With r2SCAN meta-GGA, we obtain for MgZr2Ga2 [P4/mbm] a reflectance (450 nm) of 48 %, a reflectance (550 nm) of 53 %, a reflectance (633 nm) of 58 % and a reflectance (650 nm) of 58 %. Calculations on NiCu5Au4 [P4/mmm] with r2SCAN meta-GGA yield a reflectance (450 nm) of 55 %, a reflectance (550 nm) of 64 %, a reflectance (633 nm) of 69 % and a reflectance (650 nm) of 71 %. With r2SCAN meta-GGA, we obtain for Ti2NiB2 [P4/mbm] a reflectance (450 nm) of 52 %, a reflectance (550 nm) of 52 %, a reflectance (633 nm) of 47 % and a reflectance (650 nm) of 47 %. With r2SCAN meta-GGA, we obtain for Sr3Rh2Pd2As4 [P-3m1] a reflectance (450 nm) of 42 %, a reflectance (550 nm) of 51 %, a reflectance (633 nm) of 46 % and a reflectance (650 nm) of 44 %. Calculations on CoNi3P2 [Ibam] with r2SCAN meta-GGA yield a reflectance (450 nm) of 50 %, a reflectance (550 nm) of 48 %, a reflectance (633 nm) of 51 % and a reflectance (650 nm) of 52 %. Calculations on Sr2Pd6Si [R-3m] with r2SCAN meta-GGA yield a reflectance (450 nm) of 52 %, a reflectance (550 nm) of 50 %, a reflectance (633 nm) of 52 % and a reflectance (650 nm) of 53 %. Calculations on Ca3Au3Ga2 [Cmcm] with r2SCAN meta-GGA yield a reflectance (450 nm) of 56 %, a reflectance (550 nm) of 62 %, a reflectance (633 nm) of 63 % and a reflectance (650 nm) of 63 %. Calculations on BaPd5Ga2 [Immm] with r2SCAN meta-GGA yield a reflectance (450 nm) of 58 %, a reflectance (550 nm) of 55 %, a reflectance (633 nm) of 58 % and a reflectance (650 nm) of 58 %. Calculations on NiAlON [P4/nmm] with r2SCAN meta-GGA yield a reflectance (450 nm) of 31 %, a reflectance (550 nm) of 37 %, a reflectance (633 nm) of 32 % and a reflectance (650 nm) of 30 %. Calculations on MnRhGe [P-62m] with r2SCAN meta-GGA yield a reflectance (450 nm) of 50 %, a reflectance (550 nm) of 47 %, a reflectance (633 nm) of 47 % and a reflectance (650 nm) of 48 %. With r2SCAN meta-GGA, we obtain for LaAu2Zn3 [P6/mmm] a reflectance (450 nm) of 51 %, a reflectance (550 nm) of 67 %, a reflectance (633 nm) of 67 % and a reflectance (650 nm) of 68 %. With r2SCAN meta-GGA, we obtain for Hf4RhIr3 [I4/mmm] a reflectance (450 nm) of 35 %, a reflectance (550 nm) of 43 %, a reflectance (633 nm) of 53 % and a reflectance (650 nm) of 54 %. With r2SCAN meta-GGA, we obtain for Zr3Ru4Ga [P4/mmm] a reflectance (450 nm) of 51 %, a reflectance (550 nm) of 51 %, a reflectance (633 nm) of 51 % and a reflectance (650 nm) of 51 %. With r2SCAN meta-GGA, we obtain for ScTi4Fe5 [P4/mmm] a reflectance (450 nm) of 60 %, a reflectance (550 nm) of 58 %, a reflectance (633 nm) of 58 % and a reflectance (650 nm) of 58 %. Calculations on MgIn12Bi6 [R-3m] with r²SCAN+rVV10 yield a reflectance (450 nm) of 75 %, a reflectance (550 nm) of 77 %, a reflectance (633 nm) of 79 % and a reflectance (650 nm) of 79 %. Calculations on Sr2Rh4InGa3 [P-4m2] with r2SCAN meta-GGA yield a reflectance (450 nm) of 53 %, a reflectance (550 nm) of 59 %, a reflectance (633 nm) of 60 % and a reflectance (650 nm) of 61 %. Calculations on TiIrPtGa [I-4m2] with r2SCAN meta-GGA yield a reflectance (450 nm) of 56 %, a reflectance (550 nm) of 53 %, a reflectance (633 nm) of 51 % and a reflectance (650 nm) of 50 %. Calculations on Zr3Ru4Al [Pmmm] with r2SCAN meta-GGA yield a reflectance (450 nm) of 50 %, a reflectance (550 nm) of 48 %, a reflectance (633 nm) of 48 % and a reflectance (650 nm) of 48 %. Calculations on AgIn4Sn4 [I-42m] with r2SCAN meta-GGA yield a reflectance (450 nm) of 84 %, a reflectance (550 nm) of 84 %, a reflectance (633 nm) of 84 % and a reflectance (650 nm) of 84 %. With r2SCAN meta-GGA, we obtain for CsMo3S3 [P6_3/m] a reflectance (450 nm) of 42 %, a reflectance (550 nm) of 34 %, a reflectance (633 nm) of 32 % and a reflectance (650 nm) of 32 %. Calculations on YMgAu4Al2 [R-3m] with r2SCAN meta-GGA yield a reflectance (450 nm) of 55 %, a reflectance (550 nm) of 64 %, a reflectance (633 nm) of 74 % and a reflectance (650 nm) of 76 %. With r2SCAN meta-GGA, we obtain for SrAu3Sc4O12 [Im-3] a reflectance (450 nm) of 22 %, a reflectance (550 nm) of 17 %, a reflectance (633 nm) of 16 % and a reflectance (650 nm) of 16 %. With r2SCAN meta-GGA, we obtain for LiNbOsAl [F-43m] a reflectance (450 nm) of 43 %, a reflectance (550 nm) of 49 %, a reflectance (633 nm) of 48 % and a reflectance (650 nm) of 49 %. Calculations on TaVB4 [P6/mmm] with r2SCAN meta-GGA yield a reflectance (450 nm) of 49 %, a reflectance (550 nm) of 61 %, a reflectance (633 nm) of 72 % and a reflectance (650 nm) of 73 %. Calculations on Hf3Ru2 [P4/mmm] with r2SCAN meta-GGA yield a reflectance (450 nm) of 47 %, a reflectance (550 nm) of 52 %, a reflectance (633 nm) of 51 % and a reflectance (650 nm) of 52 %. Calculations on L12 Ni3Al with r2SCAN meta-GGA yield a reflectance (450 nm) of 61 %, a reflectance (550 nm) of 66 %, a reflectance (633 nm) of 67 % and a reflectance (650 nm) of 68 %. Calculations on MgRh2Bi4 [R-3m] with r²SCAN+rVV10 yield a reflectance (450 nm) of 53 %, a reflectance (550 nm) of 55 %, a reflectance (633 nm) of 62 % and a reflectance (650 nm) of 62 %. Calculations on AuCu3-type USn3 with r2SCAN meta-GGA yield a reflectance (450 nm) of 63 %, a reflectance (550 nm) of 67 %, a reflectance (633 nm) of 67 % and a reflectance (650 nm) of 67 %. Calculations on YPtGeSi [Cmcm] with r2SCAN meta-GGA yield a reflectance (450 nm) of 46 %, a reflectance (550 nm) of 48 %, a reflectance (633 nm) of 49 % and a reflectance (650 nm) of 49 %. Calculations on Sr2RhCu3Ge4 [P-4m2] with r2SCAN meta-GGA yield a reflectance (450 nm) of 41 %, a reflectance (550 nm) of 59 %, a reflectance (633 nm) of 67 % and a reflectance (650 nm) of 68 %. Calculations on La2GaSe [Cmcm] with r²SCAN+rVV10 yield a reflectance (450 nm) of 38 %, a reflectance (550 nm) of 42 %, a reflectance (633 nm) of 41 % and a reflectance (650 nm) of 41 %. Calculations on Sc6C2S [P-31m] with r2SCAN meta-GGA yield a reflectance (450 nm) of 30 %, a reflectance (550 nm) of 30 %, a reflectance (633 nm) of 33 % and a reflectance (650 nm) of 35 %.